Calculated properties

## BaYb2O4 (space group Pnma)
r2SCAN meta-GGA results
net moment: 0.29 μB/atom

## orthorhombic Er2InSe (space group Cmcm)
r2SCAN+rVV10 results
remark: 4f moments left out
net moment: 0.00 μB/atom

## monoclinic ZnFeGe2O6 (space group C2/c)
r2SCAN+U results
net moment: 0.00 μB/atom

## orthorhombic Ir2Te5 (space group Pbcn)
r2SCAN+rVV10 results
net moment: 0.00 μB/atom

## trigonal KLu2CuO4 (space group P-3m1)
r2SCAN meta-GGA results
net moment: 0.00 μB/atom

## wurtzite-stannite Cu2ZnGeS4 (space group Pmn21)
r2SCANh results
net moment: 0.00 μB/atom

## rhombohedral NiCr7O12 (space group R3c)
r2SCAN+U results
net moment: 0.14 μB/atom

## monoclinic K3CeU2Se6 (space group C2/m)
r2SCAN+rVV10 results
net moment: 0.58 μB/atom

## cubic Fe3IrO6 (space group Ia-3)
r2SCAN+U results
remark: the magnetic order is undecided
net moment: 0.00 μB/atom

## FePO4-II
r2SCAN+U results
net moment: 0.00 μB/atom

## rhombohedral BaCe(CO3)2F (space group R-3m)
r2SCAN+U results
net moment: 0.09 μB/atom

## orthorhombic HfV2Se4 (space group Imma)
HSE06 hybrid DFT results
net moment: 0.00 μB/atom

## CrCo2Ni (space group P4/mmm)
r2SCAN meta-GGA results
net moment: 0.03 μB/atom

## tetragonal MnFe2CoNi2 (space group P4mm)
r2SCAN meta-GGA results
net moment: 1.92 μB/atom

## trigonal Mo5N4 (space group P-31m)
r2SCAN meta-GGA results
net moment: 0.00 μB/atom

## orthorhombic BaAmO3 (space group Imma)
r2SCAN meta-GGA results
net moment: 1.00 μB/atom